Compound & Space group & Theory & Remark & Result \\
\hline
Ti3V2Ge3 & P63/mcm & r2SCAN & - & unit-cell volume 242.2 Å³; number of formula units Z 2 \\
K2Si4O9 & C2 & r2SCAN & - & cell volume V (Z = 2) 480.3 Å³ \\
CdMg₃O₄ & #221 & PET-OMAD-S (machine-learned potential) & - & cell volume 84.95 Å³; number of formula units Z 1 \\
Li₄TeSeS₄ & #12 & r2SCAN & - & volume of the unit cell 384.2 Å³; number of atoms in the cell 20; volume per atom 19.21 Å³ \\
Sn₂Sc₆O & #164 & r2SCAN & - & cell volume V (9 atoms) 179.5 Å³ \\
GaInSSe₂ & #9 & SevenNet-0+D3(BJ) (machine-learned potential) & - & cell volume V (Z = 4) 504.2 Å³ \\
ZnPbLi₂O₄ & #119 & r²SCAN+rVV10 & - & cell volume V 165.3 Å³; number of formula units Z 2 \\
Ir4Bi4TeS3 & R3 & LDA & - & unit-cell volume (hexagonal axes) 711.8 Å³; number of formula units Z 3 \\
Al₃PtNi₂ & #65 & optB86b-vdW & - & volume of the conventional unit cell (12 atoms) 154.5 Å³; volume per atom 12.87 Å³ \\
vacancy-ordered double perovskite ZrRb₂Cl₆ & #225 & HSE06 & - & conventional cell volume 1115 Å³; number of atoms in the cell 36; volume per atom 30.96 Å³ \\
ScMg₂N & #166 & r2SCAN & - & volume of the unit cell (hexagonal axes, Z = 3) 210.9 Å³ \\
VN & P63mc & MACE-MPA-0 (machine-learned potential) & doubtful: it relaxed to a cell whose proportions differ from the given one's by over 8% & unit cell volume 42.08 Å³; number of formula units Z 2; volume per atom 10.52 Å³ \\
Zr₄FeS₈ & #12 & r2SCAN & - & unit cell volume (26 atoms) 539.5 Å³ \\
Mn6SbO12 & R-3 & r2SCAN & - & unit cell volume (hexagonal axes, 114 atoms) 1188 Å³ \\
N₂O & #62 & HSE06+D3 & - & volume of the unit cell (Z = 4) 192.7 Å³ \\
inverse Heusler CoFe₂Si & #216 & BLYP & - & unit cell volume 183.5 Å³; number of formula units Z 4 \\